Compound & Symmetry & Functional & Unit cell volume (4 atoms) [Å³] & Volume per atom [Å³] \\
\hline
CsN$_3$ & #123 & r2SCAN+rVV10 & 88.08 & 22.02 \\